{"compound": "Ga2Au2ZrGd", "space_group": "#187", "method": "DFT (r2SCAN)", "modulus of the zirconium nuclear quadrupole coupling e²Qq/h [MHz]": 7.15, "highest nuclear quadrupole resonance frequency of zirconium [MHz]": 2.14, "zz component of the Ga electric-field-gradient tensor in its principal axis system [×10²¹ V/m²]": 6.66, "Ga quadrupolar asymmetry parameter ηQ": 0.00, "modulus of the gallium nuclear quadrupole coupling e²Qq/h [MHz]": 27.5, "highest nuclear quadrupole resonance frequency of gallium [MHz]": 13.8}
{"compound": "InSm2Ge2", "space_group": "#127", "method": "DFT (r2SCAN)", "Sm 5d PDOS at EF (states/eV/Sm atom)": 0.51, "In 5s PDOS at EF (states/eV/In atom)": 0.25, "In 5p PDOS at EF (states/eV/In atom)": 0.21, "Ge 4s PDOS at EF (states/eV/Ge atom)": 0.059, "Ge 4p PDOS at EF (states/eV/Ge atom)": 0.20}
{"compound": "CaBeP", "space_group": "P63/mmc", "method": "DFT (r2SCAN)", "E_form [eV/atom]": -0.86}
{"compound": "YInF4", "space_group": "C2/c", "method": "DFT (r2SCAN)", "average electron effective mass [m_0]": 0.57}
{"compound": "amorphous 46Nb2O5-32.1ZrO2-14.6TiO2-7.3SiO2 (mol%)", "method": "r2SCAN with HSE06's shift", "remark": "a learned potential made the glass", "calculated optical band gap Eg from the Tauc plot [eV]": 4.226, "RI at 633 nm": 2.143}
{"compound": "PrP3O9 (praseodymium metaphosphate)", "space_group": "#20", "method": "DFT (r2SCAN)", "remark": "signs depend on the cell's orientation", "ionic contribution to the electro-optic coefficient r63 [pm/V]": -0.82, "ionic contribution to the electro-optic coefficient r41 [pm/V]": -0.26, "ionic contribution to the electro-optic coefficient r52 [pm/V]": -0.08}
{"compound": "antifluorite lithium sulfide", "method": "DFT (r2SCAN)", "mass per unit volume [g/cc]": 1.66, "formation energy with respect to competing phases [meV atom⁻¹]": -789, "crystal binding energy relative to isolated atoms [eV/atom]": 3.55, "experiment": "density 1.66 g/cm³, cohesive energy 3.59 eV per atom (heats of formation)"}
{"compound": "ZrPd2Se3", "space_group": "#11", "method": "r2SCAN+rVV10", "volume-specific absorption cross-section σ_abs/V of a small sphere in H₂O (400–700 nm) [μm²/μm³]": 10, "volume-specific absorption cross-section σ_abs/V of a small sphere in H₂O (700–1350 nm) [μm²/μm³]": 12}
{"compound": "NaSrBO3 (sodium strontium orthoborate)", "space_group": "#14", "method": "hybrid DFT (HSE06)", "calculated width of the largest electronic gap close to EF [eV]": 5.673, "calculated energy of the lowest unoccupied state relative to the highest occupied state [eV]": 5.673}
{"compound": "IrSc3O7", "space_group": "#20", "method": "DFT (r2SCAN)", "elongation of the equilibrium crystal habit": 1.121, "particle flatness (Wulff model)": 1.11, "dominant facet family's share of the equilibrium crystal shape (ECS) area [%]": 55, "area-averaged γ of the equilibrium crystal shape (ECS) [J m-2]": 1.09, "5 nm particle formation energy [eV/atom]": -2.721, "particle sphericity from the Wulff construction": 0.86}
{"compound": "Fm-3m LiI(110) on I-42d CuInSe2(110)", "method": "r2SCAN+rVV10", "work of separation [J m-2]": 0.573, "minimum interfacial distance [angstrom]": 2.75, "interfacial dipole energy [eV]": -0.402}
{"compound": "ZnHgMg2Se4", "space_group": "#160", "method": "DFT (PBEsol)", "softest optical mode frequency at q = 0 (negative if unstable) [cm-1]": 22.95}
{"compound": "Co2Zn2SnSi", "space_group": "Amm2", "method": "DFT (r2SCAN)", "DOS near EF (about ±0.4 eV) [states/eV per atom]": 0.563}
{"compound": "GaMgAgSe3", "space_group": "#8", "system": "Ag vacancy (V_Ag), in the growth limit that most favours this defect", "method": "r2SCAN+rVV10 with HSE06 band edges", "remark": "further charges may be stable", "defect formation enthalpy with the Fermi energy at midgap [eV]": 0.19}
{"compound": "YTeAt", "space_group": "#59", "method": "r2SCAN+rVV10 shifted to the HSE06 gap", "calculated optical absorption onset relative to Eg [eV]": 0.72, "direct absorption edge (α = 10 μm⁻¹) [eV]": 2.95, "α_direct at λ = 589 nm [per μm]": 0.00, "ideal solar cell efficiency η (thickness L = 0.5 μm, direct absorption) [%]": 7.1}
{"compound": "Ac2GeI2", "space_group": "#164", "method": "r2SCAN+rVV10", "VB1–VB2 splitting [eV]": 0.00}
{"compound": "Na2S2O6·2H2O", "space_group": "#62", "method": "DFT (r2SCAN)", "calculated band gap [eV]": 6.29}
{"compound": "MgMnO5P", "space_group": "#9", "method": "r2SCAN+U", "RMS atomic displacement (Mg, a axis, 298 K) [angstrom]": 0.093, "u_rms(Mg) along b at 298 K [angstrom]": 0.074, "Mg c-axis RMS displacement at 298 K [angstrom]": 0.103, "RMS atomic displacement (Mn, a axis, 298 K) [angstrom]": 0.065, "u_rms(Mn) along b at 298 K [angstrom]": 0.074, "Mn c-axis RMS displacement at 298 K [angstrom]": 0.061}
{"compound": "Au3Ga on top of amorphous zirconia", "method": "r2SCAN with HSE06 band edges", "remark": "a learned potential made the glass; doubtful", "hole barrier height [eV]": 3.544}
{"compound": "a-Ge16Si11P6Se67", "method": "r2SCAN+rVV10", "remark": "a learned potential made the glass", "average BEC of Ge [e]": 2.26, "average BEC of P [e]": 1.18, "average BEC of Se [e]": -1.01, "average BEC of Si [e]": 2.27}
{"compound": "In3PtRh2Mg3", "space_group": "#189", "method": "DFT (r2SCAN)", "reflectance (λ = 450 nm) [%]": 45, "reflectance (λ = 550 nm) [%]": 49, "reflectance (λ = 633 nm) [%]": 51, "reflectance (λ = 650 nm) [%]": 53}
{"compound": "Rb2NaCrO4", "space_group": "P21", "method": "r2SCAN+U", "magnetic Curie temperature [K]": 8.8, "mean-field ordering temperature [K]": 12, "ΘCW [K]": 12, "spin-wave bandwidth [meV]": 9.1, "spin stiffness D [meV Å²]": 28, "magnetic exchange stiffness (Aex) [pJ/m]": 0.08}
{"compound": "RuFeYSi2", "space_group": "#119", "method": "DFT (r2SCAN)", "largest local spin moment inside an integration sphere [μ_B]": 2.41}
{"compound": "Zr3Al3C5(0001) [P6_3/mmc] on AlInAs2(112) [P-4m2] [zincblende (110)]", "method": "r2SCAN+rVV10", "remark": "this method failed a lab check: work of separation", "work of separation [J m-2]": 1.74}